Simulation summary

Formula & Space group & Theory & Result \\
\hline
monoclinic Zn$_{7}$MgO$_{8}$ & Pm & DFT (PBEsol) & unit cell volume 189.7 Å³; number of atoms in the cell 16; volume per atom 11.86 Å³ \\
monoclinic AgCaI$_{2}$Br & C2 & PBEsol+D3(BJ) & unit cell volume 614.2 Å³; number of atoms in the cell 20 \\
CsW2N6 & Fd-3m & PET-MAD-S 1.6 (machine-learned potential) & unit cell volume 1274 Å³; number of atoms in the cell 72 \\
Bi2MnGaO6 & Pc & r2SCAN+U+rVV10 & unit cell volume (20 atoms) 257.6 Å³ \\
NaDyTi2O6 & R3 & r2SCAN meta-GGA & unit cell volume (hexagonal axes, Z = 3) 336.6 Å³ \\
triclinic RhHg$_{2}$KBr$_{8}$ & P$\bar{1}$ & r2SCAN+rVV10 & unit cell volume (Z = 1) 352.1 Å³; volume per atom 29.34 Å³ \\
tetragonal W$_{2}$LaC$_{2}$ & I4/mmm & r2SCAN meta-GGA & unit cell volume 176.4 Å³; number of formula units Z 2; volume per atom 17.64 Å³ \\
monoclinic Mg$_{2}$Cs$_{2}$Te$_{3}$ & C2/m & r2SCAN+rVV10 & unit cell volume 559.9 Å³; number of atoms in the cell 14 \\